Zn$_3$CdTe$_3$Se [Pmm2] was studied in PBEsol, where its cell volume equals 222.6 Å³, its number of atoms in the cell equals 8 and its volume per atom equals 27.83 Å³.
Within r2SCAN, K$_2$MgWO$_{10}$As$_2$ [P1] is found to have a cell volume (64 atoms) of 972.8 Å³.
Within rigid-ion Morse (force field), SnGeSi2O8 [P1] is found to have a cell volume of 262.7 Å³ and a number of formula units Z of 1.
Within r2SCAN, PtIrGe$_2$ [Pmn2$_1$] is found to have a cell volume of 127.4 Å³ and a number of formula units Z of 2.
Within MACE-MPA-0 (machine-learned potential), BiNaOTe [P4/nmm] is found to have a cell volume of 185.4 Å³ and a number of atoms in the cell of 8.
Within PBEsol, AlNbTiC [P$\bar{3}$m1] is found to have a cell volume of 112.0 Å³, a number of formula units Z of 2 and a volume per atom of 14.00 Å³.
Within r2SCAN, LuYH$_2$O$_2$S$_2$ [Pm] is found to have a cell volume (8 atoms) of 120.5 Å³.
TaRh2 [P21/m] was studied in PET-OMat-S (machine-learned potential), where its cell volume equals 91.74 Å³, its number of formula units Z equals 2 and its volume per atom equals 15.29 Å³.
Within HISS, SnSiGe$_3$O$_9$ [C2] is found to have a cell volume of 341.1 Å³, a number of formula units Z of 2 and a volume per atom of 12.18 Å³.
Cu2Sb-type manganese aluminum germanide was studied in PET-OMat-S (machine-learned potential), where its cell volume (Z = 2) equals 89.16 Å³.
Co2IrO4 [P-3m1] was studied in r²SCAN+U, where its cell volume equals 76.23 Å³ and its number of formula units Z equals 1.
LaHO$_2$ [P2$_1$/m] was studied in r2SCAN, where its cell volume (8 atoms) equals 107.0 Å³.
CuMnIrS4 [Imma] was studied in r2SCAN, where its cell volume equals 474.9 Å³ and its number of formula units Z equals 4.
zinc-blende aluminum phosphide [F$\bar{4}$3m] was studied in GFN1-xTB (tight binding), where its cell volume (Z = 4) equals 172.0 Å³ and its volume per atom equals 21.50 Å³.
Within r2SCAN, ScPtSi2 [Pnma] is found to have a cell volume (16 atoms) of 271.5 Å³.
Within r²SCAN+SOC, CSi$_4$ [I4$_1$/amd] is found to have a cell volume of 315.2 Å³, a number of atoms in the cell of 20 and a volume per atom of 15.76 Å³.
Within PBEsol, Mg$_2$STe [I$\bar{4}$2d] is found to have a cell volume (16 atoms) of 438.2 Å³.
Bi$_4$SrS$_7$ [Cm] was studied in r²SCAN+rVV10, where its cell volume (24 atoms) equals 633.1 Å³.
Within r2SCAN, UCa$_5$N$_4$ [C2/m] is found to have a cell volume of 382.0 Å³ and a number of formula units Z of 2.
Within r2SCAN, GaLi [P4/mmm] is found to have a cell volume (2 atoms) of 30.78 Å³.
hcp lithium was studied in PET-OMAD-S (machine-learned potential), where its cell volume equals 40.51 Å³, its number of atoms in the cell equals 2 and its volume per atom equals 20.25 Å³.
Within r2SCAN, MgSb2O4 [P42/mbc] is found to have a cell volume of 430.9 Å³ and a number of formula units Z of 4.
RuPtCuAl₃ [I4/mmm, tetragonal] was studied in HISS, where its cell volume (24 atoms) equals 317.6 Å³.
IrAu$_3$OF$_4$ [Cmme] was studied in r²SCAN+rVV10, where its cell volume (36 atoms) equals 567.7 Å³ and its volume per atom equals 15.77 Å³.
δ-TiH2 [Fm-3m] was studied in PBEsol, where its cell volume equals 83.80 Å³ and its number of formula units Z equals 4.
Within PBE+D4, YbC$_6$ [P6$_3$/mmc] is found to have a cell volume (14 atoms) of 141.3 Å³.
Within PET-OMat-S (machine-learned potential), SnAg$_2$STe$_2$ [Cmc2$_1$] is found to have a cell volume of 742.4 Å³ and a number of atoms in the cell of 24.
AuCu3-type In$_3$Y was studied in LDA, where its cell volume equals 92.13 Å³ and its number of formula units Z equals 1.
MnP-type zirconium monotelluride was studied in OFR2, where its cell volume equals 192.9 Å³ and its number of formula units Z equals 4.
Within PBE, Ru$_3$TaSi [Cmcm] is found to have a cell volume (20 atoms) of 289.0 Å³ and a volume per atom of 14.45 Å³.
Within r2SCAN, Ga$_5$Sc$_2$Te$_2$ [I4/mmm] is found to have a cell volume (Z = 2) of 381.4 Å³ and a volume per atom of 21.19 Å³.
Within PBEsol, FeCaSb$_2$ [P4/nmm] is found to have a cell volume of 181.3 Å³, a number of formula units Z of 2 and a volume per atom of 22.67 Å³.